DFT results

We ran r2SCAN meta-GGA on Hf3Mn2Ga6 [No. 59] and found that its partial DOS of Hf 5d states at E_F per eV and Hf atom is 0.77, its partial DOS of Mn 3d states at E_F per eV and Mn atom is 0.81, its partial DOS of Ga 4s states at E_F per eV and Ga atom is 0.021 and its partial DOS of Ga 4p states at E_F per eV and Ga atom is 0.19.
When La6SbAs2S3 [No. 12] is calculated with r2SCAN+rVV10, the partial DOS of La 5d states at E_F per eV and La atom is 0.56, the partial DOS of La 4f states at E_F per eV and La atom is 0.11, the partial DOS of Sb 5s states at E_F per eV and Sb atom is 0.001, the partial DOS of Sb 5p states at E_F per eV and Sb atom is 0.11, the partial DOS of As 4s states at E_F per eV and As atom is 0.001 and the partial DOS of As 4p states at E_F per eV and As atom is 0.076.
When Y3Pt3Zn [No. 63] is calculated with r2SCAN meta-GGA, the partial DOS of Y 4d states at E_F per eV and Y atom is 0.74, the partial DOS of Pt 5d states at E_F per eV and Pt atom is 0.17 and the partial DOS of Zn 3d states at E_F per eV and Zn atom is 0.008.
We ran r2SCAN meta-GGA on Sr2HfNbO6 [C2/m] and found that its partial DOS of Sr 4d states at E_F per eV and Sr atom is 0.052, its partial DOS of Hf 5d states at E_F per eV and Hf atom is 0.46, its partial DOS of Nb 4d states at E_F per eV and Nb atom is 1.77 and its partial DOS of O 2p states at E_F per eV and O atom is 0.053.
When kotulskite (palladium monotelluride) [No. 194] is calculated with r2SCAN meta-GGA, the partial DOS of Pd 4d states at E_F per eV and Pd atom is 0.35, the partial DOS of Te 5s states at E_F per eV and Te atom is 0.049 and the partial DOS of Te 5p states at E_F per eV and Te atom is 0.59.
When zirconium monochloride (ZrCl) [No. 164] is calculated with r2SCAN+rVV10, the partial DOS of Zr 4d states at E_F per eV and Zr atom is 0.71 and the partial DOS of Cl 3p states at E_F per eV and Cl atom is 0.018.
When CaZnIn3 [No. 107] is calculated with r2SCAN meta-GGA, the partial DOS of Ca 3d states at E_F per eV and Ca atom is 0.17, the partial DOS of Zn 3d states at E_F per eV and Zn atom is 0.005, the partial DOS of In 5s states at E_F per eV and In atom is 0.040 and the partial DOS of In 5p states at E_F per eV and In atom is 0.17.
We ran r2SCAN+rVV10 on Rb2ScSe3 [No. 63] and found that its partial DOS of Sc 3d states at E_F per eV and Sc atom is 0.076 and its partial DOS of Se 4p states at E_F per eV and Se atom is 0.13.
When SrLa8Co4 [No. 87] is calculated with r2SCAN meta-GGA, the partial DOS of Sr 4d states at E_F per eV and Sr atom is 0.97, the partial DOS of La 5d states at E_F per eV and La atom is 0.84, the partial DOS of La 4f states at E_F per eV and La atom is 0.078 and the partial DOS of Co 3d states at E_F per eV and Co atom is 0.26.
We ran r2SCAN meta-GGA on Mg3Zn7Ga2 [R-3m] and found that its partial DOS of Zn 3d states at E_F per eV and Zn atom is 0.010, its partial DOS of Ga 4s states at E_F per eV and Ga atom is 0.12 and its partial DOS of Ga 4p states at E_F per eV and Ga atom is 0.29.
When Y5CuSe4 [No. 12] is calculated with r2SCAN meta-GGA, the partial DOS of Y 4d states at E_F per eV and Y atom is 0.57, the partial DOS of Cu 3d states at E_F per eV and Cu atom is 0.070 and the partial DOS of Se 4p states at E_F per eV and Se atom is 0.063.
We ran r2SCAN meta-GGA on La3In2Ge [No. 164] and found that its partial DOS of La 5d states at E_F per eV and La atom is 0.50, its partial DOS of La 4f states at E_F per eV and La atom is 0.089, its partial DOS of In 5s states at E_F per eV and In atom is 0.042, its partial DOS of In 5p states at E_F per eV and In atom is 0.26, its partial DOS of Ge 4s states at E_F per eV and Ge atom is 0.031 and its partial DOS of Ge 4p states at E_F per eV and Ge atom is 0.19.
When ordered MnGa0.5Al0.5 [No. 47] is calculated with r2SCAN meta-GGA, the partial DOS of Mn 3d states at E_F per eV and Mn atom is 0.40, the partial DOS of Ga 4s states at E_F per eV and Ga atom is 0.006, the partial DOS of Ga 4p states at E_F per eV and Ga atom is 0.21 and the partial DOS of Al 3p states at E_F per eV and Al atom is 0.19.
We ran r2SCAN meta-GGA on Pd5AgAu12 [C2/m] and found that its partial DOS of Pd 4d states at E_F per eV and Pd atom is 0.34, its partial DOS of Ag 4d states at E_F per eV and Ag atom is 0.041 and its partial DOS of Au 5d states at E_F per eV and Au atom is 0.091.
We ran r2SCAN meta-GGA on Tb9Sb5O5 [No. 85] and found that its partial DOS of Tb 5d states at E_F per eV and Tb atom is 0.41, its partial DOS of Sb 5s states at E_F per eV and Sb atom is 0.004, its partial DOS of Sb 5p states at E_F per eV and Sb atom is 0.067 and its partial DOS of O 2p states at E_F per eV and O atom is 0.025.
When Sc2MnPd5 [No. 55] is calculated with r2SCAN meta-GGA, the partial DOS of Sc 3d states at E_F per eV and Sc atom is 0.35, the partial DOS of Mn 3d states at E_F per eV and Mn atom is 0.64 and the partial DOS of Pd 4d states at E_F per eV and Pd atom is 0.12.